1. hexagonal BN(0001) deposited on hexagonal WC(11$\bar{2}$0): r2SCAN+rVV10 (remark: an idealized interface; this method failed its lab check) inverse interface capacitance 1/C$_i$ (ions frozen) -2.9 m²/F, EOT increase with ions held fixed -1.0 Å
2. amorphous Ge$_3$N$_4$ deposited on Ge(100), slab 3 of 3: r2SCAN+rVV10 (remark: an idealized interface; not checked against measurements) inverse interface capacitance 1/C$_i$ (ions frozen) -0.2 m²/F, EOT increase with ions held fixed -0.1 Å